Computed values

DFT (r2SCAN) gives Ba2Mg2SiGe (space group Pmc2_1) a lowest optical phonon at the zone centre (negative if imaginary) of 58.53 cm⁻¹. PET-OMat-S (machine-learned potential) predicts that PbSiS2Se2 (space group C2) has a lowest optical phonon at the zone centre (negative if imaginary) of 40.06 cm⁻¹, a mean lattice thermal conductivity at 300 K of 1.207 W/(m K) and a mean lattice thermal conductivity at 300 K with a single isotope of each element of 1.214 W/(m K).